- rhombohedral AgCl6V in R-3, No. 148: r2SCAN shifted to the HSE06 gap refractive index at 589 nm (across c) 2.26, refractive index at 589 nm (along c) 1.75
- orthorhombic Mg3Rh4Ta in Pmmm, No. 47: r2SCAN meta-GGA electrons per atom (filled shells, Ta 5d) 3.8, band centre from the Fermi level (filled shells, Ta 5d) -3.61 eV, electrons per atom (filled shells, Rh 4d) 8.6, band centre from the Fermi level (filled shells, Rh 4d) -2.53 eV
- rhombohedral In2NSb in R3m, No. 160: HSE06 hybrid DFT formation energy 0.2 eV/atom
- monoclinic Ca2S5Sb2 in P2_1/c, No. 14: HSE06 hybrid DFT calculated band gap 2.1 eV